HP3-SiS$_2$, F$_\text{S}$ center | r2SCAN with HSE06 band edges | number of unpaired electrons in the +1 charge state 0.00 | number of unpaired electrons in the 0 charge state 1 | number of unpaired electrons in the -1 charge state 0.00
Ba3(VO)2(PO4)4 [P-1], interstitial Ba | r2SCAN with HSE06 band edges (remark: further charges may be stable) | number of unpaired electrons in the +2 charge state 0.00 | number of unpaired electrons in the +1 charge state 1